Simulation summary

Within r2SCAN, hexagonal TiCoGe in P-62m, #189 is found to have a cell volume V (9 atoms) of 122.9 Å³ and a volume per atom of 13.66 Å³.
Within PBEsol, monoclinic AgKIn2O2 in Cm, #8 is found to have a unit-cell volume of 268.3 Å³ and a number of atoms in the cell of 12.
Within SevenNet-0 (machine-learned potential), orthorhombic Ga4Al3P3As4 in Imm2, #44 is found to have a volume of the unit cell of 626.3 Å³ and a number of formula units Z of 2.
Within r2SCAN, rhombohedral Ca2LaZn2Ga2 in R-3m, #166 is found to have a volume of the conventional unit cell (hexagonal axes, Z = 3) of 549.4 Å³ and a volume per atom of 26.16 Å³.
Within r2SCAN, cubic LiNbRhIn in F-43m, #216 is found to have a volume of the unit cell of 251.7 Å³ and a number of atoms in the cell of 16.
MoAgNi2 in I-4m2 was studied in AM05, where its volume of the unit cell equals 103.4 Å³, its number of atoms in the cell equals 8 and its volume per atom equals 12.93 Å³.
Within PBEsol, tetragonal YVO4 in I41/amd, #141 is found to have a cell volume of 315.6 Å³, a number of formula units Z of 4 and a volume per atom of 13.15 Å³.
Within AM05, SrZrPd2 in P4/mmm is found to have a volume of the unit cell (4 atoms) of 86.17 Å³.